DFT results

## L11 PtPd
MACE-MPA-0 (machine-learned potential) results
unit cell volume (hexagonal axes): 92.71 Å³
number of atoms in the cell: 6
volume per atom: 15.45 Å³

## ScN in Fm-3m
LDA results
conventional cell volume: 86.83 Å³
number of atoms in the cell: 8
volume per atom: 10.85 Å³

## PbCN2 in Pnma, #62
r2SCAN+rVV10 results
unit cell volume: 248.8 Å³
number of formula units Z: 4
volume per atom: 15.55 Å³

## LuSnSbO6 in P312, #149
PBEsol results
volume of the unit cell: 114.4 Å³
number of atoms in the cell: 9
volume per atom: 12.72 Å³

## C20H13Br2Sb in P-1, #2
r2SCAN+D3(BJ) results
cell volume V: 850.3 Å³
number of formula units Z: 2
volume per atom: 11.81 Å³

## magnesium iron carbide MgFeC2 in Amm2, #38
PBEsol results
cell volume: 81.52 Å³
number of formula units Z: 2
volume per atom: 10.19 Å³

## TiGe2O6 in P42/mnm, #136
r²SCAN results
unit cell volume (18 atoms): 174.6 Å³

## Ca-Ni-Zn compound Ca2Ni5Zn5 in P-3m1, #164
RPBE results
unit cell volume: 188.9 Å³
number of formula units Z: 1

## beryllium titanium nitride Be5TiN4 in Pmma, #51
r²SCAN results
volume of the unit cell: 286.8 Å³
number of formula units Z: 4

## niobium molybdenum oxide NbMoO4 in I41md, #109
r²SCAN results
unit cell volume (Z = 4): 274.1 Å³
volume per atom: 11.42 Å³

## calcium iron oxide Ca3Fe2O7 in Cmc21, #36
r²SCAN results
cell volume V: 541.4 Å³
number of formula units Z: 4

## Pb4Se3Te in R3m, #160
r²SCAN results
unit cell volume (hexagonal axes): 957.2 Å³
number of formula units Z: 3
volume per atom: 39.88 Å³

## BaGaGeF in P4/nmm, #129
SevenNet-0 (machine-learned potential) results
volume of the unit cell: 183.4 Å³
number of formula units Z: 2
volume per atom: 22.93 Å³

## sodium iron molybdenum oxide NaFe2Mo3O12 in P-1, #2
r2SCAN+U results
unit-cell volume: 521.3 Å³
number of atoms in the cell: 36

## Zn3AsClI2 in Pm, #6
PBEsol results
cell volume V: 196.7 Å³
number of formula units Z: 1

## cadmium beryllium telluride CdBeTe2 in Pmc21, #26
r2SCAN+rVV10 results
unit cell volume (8 atoms): 223.7 Å³